DFT results

La2CoZnN (P4/mmm); DFT-r2SCAN; distance to the convex hull: 111 meV/atom; atomisation energy per atom: 4.41 eV/atom; DOS(E_F): 0.49 per eV per atom; bare linear specific-heat coefficient γ_b: 5.80 mJ/(mol K²); crystal density: 6.77 g cm⁻³
Ni14RhGa (Amm2); DFT-r2SCAN; distance to the convex hull: 53 meV/atom; atomisation energy per atom: 4.63 eV/atom; DOS(E_F): 1.13 per eV per atom; bare linear specific-heat coefficient γ_b: 42.7 mJ/(mol K²); crystal density: 9.43 g cm⁻³
Pd23Pt6Sb (I4/mmm); DFT-r2SCAN; distance to the convex hull: 85 meV/atom; atomisation energy per atom: 4.36 eV/atom; DOS(E_F): 1.24 per eV per atom; bare linear specific-heat coefficient γ_b: 87.6 mJ/(mol K²); crystal density: 13.13 g cm⁻³; formation energy with SOC: -0.002 eV/atom
Sr4RhAg3 (Pmm2); DFT-r2SCAN; distance to the convex hull: 21 meV/atom; atomisation energy per atom: 2.91 eV/atom; DOS(E_F): 0.54 per eV per atom; bare linear specific-heat coefficient γ_b: 10.16 mJ/(mol K²); crystal density: 5.39 g cm⁻³
CuAlSnSe4 (I-4); r2SCAN+rVV10; phonon entropy at 50 K: 36.4 J/(mol K); phonon entropy at 100 K: 97.3 J/(mol K); phonon entropy at 200 K: 189.7 J/(mol K); phonon entropy at 298 K: 252.7 J/(mol K); phonon entropy at 600 K: 370.3 J/(mol K); phonon entropy at 1000 K: 458.5 J/(mol K)
Y2Zn4Al3 (Cmce); DFT-r2SCAN; distance to the convex hull: 94 meV/atom; atomisation energy per atom: 3.14 eV/atom; DOS(E_F): 0.47 per eV per atom; bare linear specific-heat coefficient γ_b: 9.90 mJ/(mol K²); crystal density: 5.22 g cm⁻³
LaIrGeO (P4/nmm); DFT-r2SCAN; distance to the convex hull: 0.0 meV/atom; atomisation energy per atom: 6.44 eV/atom; DOS(E_F): 0.18 per eV per atom; bare linear specific-heat coefficient γ_b: 1.68 mJ/(mol K²); crystal density: 9.43 g cm⁻³; formation energy with SOC: -1.989 eV/atom
CrCo5Ga4 (P4/mmm), (110) facet, d_slab = 4.0 Å; PBEsol+DMFT; electronic specific heat coefficient: 102.2 mJ/(mol K²)